r²SCAN run on Ir₂Pd₂CoNi₃Si₄ (space group Pmm2) finished: cell volume V = 147.9 Å³, number of formula units Z = 1